First-principles data

Within r2SCAN meta-GGA, ErZnAsO in P4/nmm is found to have a bulk modulus B0 of 87 GPa.
Au2AgPd3In2 in C222 was studied in SevenNet-l3i5 (machine-learned potential), where its bulk modulus B0 equals 121 GPa.
Within r2SCAN+rVV10, Ag2Zn(SCN)4 in C2/c is found to have a bulk modulus B0 of 17 GPa.
Within r2SCAN+rVV10, C₁₀H₈ClN₃O₂Zn in P1̄ is found to have a bulk modulus B0 of 16 GPa.
Within r2SCAN meta-GGA, intermetallic Nb₄Ni₈Zn₃Al in Pm3̄m is found to have a bulk modulus B0 of 197 GPa.
Within r2SCAN meta-GGA, intermetallic Pt₅Al₃ in Pbam is found to have a bulk modulus B0 of 221 GPa.
intermetallic Mg₂HfPb in P4/mmm was studied in HSE06 hybrid DFT, where its bulk modulus B0 equals 68 GPa.
Within DFT (PBEsol), intermetallic FePt₂Ni in C2/m is found to have a bulk modulus B0 of 242 GPa.